At the PBEsol level, Cd4ZnS5 in I-4m2 shows a lowest optical phonon at the zone centre (negative if imaginary) of 42.38 cm⁻¹. According to r2SCAN, La4Ag3Zn in P4/mmm (at 4 GPa) has a lowest optical phonon at the zone centre (negative if imaginary) of 40.86 cm⁻¹. At the r2SCAN level, strontium calcium oxide (SrCaO₂) in P4/mmm, no. 123 shows a lowest optical phonon at the zone centre (negative if imaginary) of 157.3 cm⁻¹, a mean lattice thermal conductivity at 300 K of 8.339 W/(m K), a lattice thermal conductivity across the c axis at 300 K of 8.615 W/(m K), a lattice thermal conductivity along the c axis at 300 K of 7.785 W/(m K) and a mean lattice thermal conductivity at 300 K with a single isotope of each element of 8.391 W/(m K). At the r2SCAN level, V₅CrFe₄ intermetallic in P4/mmm, no. 123 (remark: doubtful) shows a lowest optical phonon at the zone centre (negative if imaginary) of 83.42 cm⁻¹. According to vdW-DF-C09, Ba3AlO in Pm-3m has a lowest optical phonon at the zone centre (negative if imaginary) of 34.89 cm⁻¹. According to PET-OMat-S (machine-learned potential), Ge5C3 in Cm (+2% biaxial strain in the (001) plane) has a lowest optical phonon at the zone centre (negative if imaginary) of 80.63 cm⁻¹. At the r2SCAN+D3(BJ) level, rubidium magnesium rhodium chloride (RbMgRhCl₆) in P312, no. 149 shows a lowest optical phonon at the zone centre (negative if imaginary) of 62.13 cm⁻¹, a mean electronic relative permittivity of 2.981, a long-wavelength refractive index (mean over directions) of 1.726 and a birefringence (extraordinary less ordinary index) of -0.170. At the PBEsol level, Mo₂Co₃Cu intermetallic in P6̄m2, no. 187 (remark: doubtful) shows a lowest optical phonon at the zone centre (negative if imaginary) of 72.25 cm⁻¹. According to r2SCAN, Hf₃Ru₂Cu intermetallic in P4/mmm, no. 123 has a lowest optical phonon at the zone centre (negative if imaginary) of 69.59 cm⁻¹. At the PET-MAD-S 1.6 (machine-learned potential) level, radium tungsten fluoride (RaWF₆) in R3̄m, no. 166 shows a lowest optical phonon at the zone centre (negative if imaginary) of -50.16 cm⁻¹. According to PET-MAD-S 1.6 (machine-learned potential), YPdAu4 in R3m has a lowest optical phonon at the zone centre (negative if imaginary) of 27.44 cm⁻¹. According to r2SCAN, indium bismuth arsenide (In₂BiAs) in I4̄2d, no. 122 has a lowest optical phonon at the zone centre (negative if imaginary) of 33.39 cm⁻¹, a mean lattice thermal conductivity at 300 K of 5.322 W/(m K), a lattice thermal conductivity across the c axis at 300 K of 5.341 W/(m K), a lattice thermal conductivity along the c axis at 300 K of 5.283 W/(m K) and a mean lattice thermal conductivity at 300 K with a single isotope of each element of 5.324 W/(m K). At the r2SCAN level, Ba3Sb2O8 in R-3m (-2.4% biaxial strain in the (0001) plane) shows a lowest optical phonon at the zone centre (negative if imaginary) of -36.02 cm⁻¹. According to PBEsol, Ca4SeS5 in Cm (on the lattice of Ba4SeS5) has a lowest optical phonon at the zone centre (negative if imaginary) of -51.91 cm⁻¹ and a long-wavelength refractive index (mean over directions) of 2.580. According to PET-OMat-S (machine-learned potential), LaFeGa5 in P4/mmm (on the lattice of ScFeGa5) has a lowest optical phonon at the zone centre (negative if imaginary) of 79.38 cm⁻¹. According to r2SCAN, plutonium in Fddd, no. 70 (biaxially strained by +2.4% in the (010) plane) (remark: doubtful) has a lowest optical phonon at the zone centre (negative if imaginary) of 115.0 cm⁻¹. According to r2SCAN, Si₅CGe₄ in R3m, no. 160 (-3% uniaxial deformation along [0001]) has a lowest optical phonon at the zone centre (negative if imaginary) of 63.87 cm⁻¹. At the PBEsol level, AlGaB₂As₄ in Amm2, no. 38 shows a lowest optical phonon at the zone centre (negative if imaginary) of 72.95 cm⁻¹. According to r2SCAN, strontium palladium copper germanide (SrPdCuGe₂) in I4̄m2, no. 119 has a lowest optical phonon at the zone centre (negative if imaginary) of 41.90 cm⁻¹. At the PBEsol level, gold zinc tin telluride (Au₂ZnSnTe₄) in I4̄, no. 82 shows a lowest optical phonon at the zone centre (negative if imaginary) of 24.45 cm⁻¹. At the PBEsol level, ZrNiCu intermetallic in I4mm, no. 107 shows a lowest optical phonon at the zone centre (negative if imaginary) of 162.0 cm⁻¹. At the r2SCAN level, Ag₃CoC₆As₆ in P3̄1m, no. 162 shows a lowest optical phonon at the zone centre (negative if imaginary) of -53.46 cm⁻¹, a mean electronic relative permittivity of 7.430 and a long-wavelength refractive index (mean over directions) of 2.726. At the MACE-MPA-0 (machine-learned potential) level, wolframite-type nickel(II) molybdate in P2/c, no. 13 (biaxially strained by -2% in the (010) plane) (remark: not the ground state) shows a lowest optical phonon at the zone centre (negative if imaginary) of 106.5 cm⁻¹. According to MACE-MPA-0 (machine-learned potential), vanadium gallium oxide (VGaO₃) in P6₃/mmc, no. 194 has a lowest optical phonon at the zone centre (negative if imaginary) of 96.68 cm⁻¹.